{"compound": "hexagonal Gd4NSe3Cl3", "space_group": "#186", "method": "PBE+U", "cell volume [Å³]": 524.7, "number of formula units Z": 2}
{"compound": "rhombohedral In3GaP4", "space_group": "#160", "method": "PBEsol+D3(BJ)", "conventional cell volume (hexagonal axes) [Å³]": 571.0, "number of formula units Z": 3}
{"compound": "Nb4CuTe8", "space_group": "F-43m", "method": "r2SCAN", "unit cell volume (52 atoms) [Å³]": 1385}
{"compound": "orthorhombic NaLiO8Cl2", "space_group": "#38", "method": "SevenNet-0 (machine-learned potential)", "unit cell volume [Å³]": 327.4, "number of formula units Z": 2}
{"compound": "trigonal MgZnBe4N4", "space_group": "#164", "method": "r2SCAN", "unit cell volume [Å³]": 76.20, "number of formula units Z": 1}
{"compound": "monoclinic KTlO", "space_group": "#12", "method": "vdW-DF3-opt2", "volume of the conventional unit cell (12 atoms) [Å³]": 277.6}
{"compound": "tetragonal Ba2Mn3Sb2O2", "space_group": "#139", "method": "r2SCAN", "volume of the unit cell [Å³]": 395.5, "number of atoms in the cell": 18}
{"compound": "orthorhombic GdScWO6", "space_group": "#33", "method": "r2SCAN", "conventional cell volume (Z = 4) [Å³]": 444.2, "volume per atom [Å³]": 12.34}
{"compound": "Na2Cu2ZrTe4", "space_group": "C2/m", "method": "HSE06", "unit cell volume (Z = 2) [Å³]": 467.8, "volume per atom [Å³]": 25.99}
{"compound": "monoclinic Na2CdPbO4", "space_group": "#10", "method": "WC", "unit-cell volume [Å³]": 106.6, "number of atoms in the cell": 8}
{"compound": "monoclinic Sr3Ti4Mn2O15", "space_group": "#12", "method": "PBE+U", "cell volume V [Å³]": 595.2, "number of atoms in the cell": 48, "volume per atom [Å³]": 12.40}
{"compound": "CdHgZn2Se4", "space_group": "Pm", "method": "Stillinger-Weber (force field)", "cell volume [Å³]": 201.7, "number of formula units Z": 1}